DFT results

formula	symmetry	system	method	remark	formation energy [eV per atom]	lab value
ZnxNi1−xO (x = 0.875)	P63mc	randomly mixed alloy	r²SCAN	-	-1.53	-
Pt2Ni2GeSi	P4mm	-	PET-OMat-S (machine-learned potential)	-	-0.51	-
WNbGeSi3	Cm	-	SOGGA11	-	-0.25	-
ordered RuSe0.25S1.75	R-3	-	r²SCAN	-	-0.66	-
VMoN	P4/nmm	-	PBEsol	-	-0.77	-
MnSn2	I4/mcm	-	BLYP	-	0.23	formation enthalpy -27.4 kJ/mol, or -0.0947 eV/atom (tetragonal, 298 K)
BaY2ZnSe5	I4/mcm	-	PET-MAD-S 1.6 (machine-learned potential)	-	-1.91	-
ordered Mg0.75Zn0.25Se	P-43m	-	PET-OMat-S (machine-learned potential)	-	-1.11	-
zirconium tantalum nitride (Zr2TaN3)	I4/mmm	-	r²SCAN	-	-1.61	-
GdFe4Al8	I4/mmm	-	PBE+U	-	-0.42	-
ScInGa2Al3N7	Cm	-	MACE-MPA-0 (machine-learned potential)	-	-0.96	-
PdPt2Te3Se3	R3	-	r²SCAN+rVV10	-	-0.39	-
β-Li3TaO4	C2/c	-	r²SCAN	-	-2.71	-
LaNb4O6	P4/mmm	-	r²SCAN	-	-2.64	-
Rh-Pt-Al compound RhPt8Al2	C2/m	-	r²SCAN	-	-0.48	-
HoCoO3	Pnma	-	RPBE	-	-2.11	-
magnesium aluminum tantalum nitride (Mg2AlTaN4)	Pmn21	-	r²SCAN	-	-1.35	-
ordered Hg0.25Zn0.25Cd0.5Te	Pmm2	-	PET-OMAD-S (machine-learned potential)	-	-0.32	-
Cs3Rb3ZnCoO5	Cm	-	r²SCAN+U	-	-1.36	-
AlGaSSe2	Pmm2	-	r²SCAN	-	-0.88	-
PdIn2	Fm-3m	-	AM05	-	-0.40	-
Y6Ru5Pd	Immm	-	r²SCAN	-	-0.42	-
Fe2Pt3Ni	P4/mmm	-	HSE06	doubtful: it includes the strain energy of another functional's geometry	-0.46	-
CH3N5OZn	Pbcm	-	r²SCAN+rVV10	-	-0.31	-
Ba2TiSTe2Se	Immm	-	r²SCAN	-	-1.82	-
vanadium molybdenum oxide (VMoO2)	R-3m	-	AM05	-	-1.56	-
Hf-V-Zn compound HfV2Zn4	P-6m2	-	r²SCAN	-	-0.10	-
La-Mg-Ni-Pd compound La2Mg4NiPd	Amm2	-	r²SCAN	-	-0.37	-
Hf-Ta-Pd compound Hf3TaPd2	P4mm	-	HSE06	doubtful: it includes the strain energy of another functional's geometry	-0.49	-
ordered Ga0.75Al0.25As0.25P0.75	Pmm2	-	rSCAN	doubtful: it includes the strain energy of another functional's geometry	-0.55	-
strontium rhodium arsenide (SrRh2As2)	I4/mmm	-	r²SCAN	-	-0.89	-
L12 PdCu3	Pm-3m	-	r²SCAN	-	-0.10	-